crystal & space group & method & energy above the convex hull [meV per atom] & E$_{coh}$ [eV/atom] & total density of states (TDOS) at E$_{F}$ [per eV per atom] & band value of the electronic specific heat coefficient [mJ/(mol K²)] & D$_{calc}$ [g/cm³] & ΔE$_{f}$ with SOC [eV/atom] \\
\hline
Ti2IrAl & F-43m & r²SCAN & 62 & 5.80 & 0.55 & 5.16 & 8.68 & -0.776 \\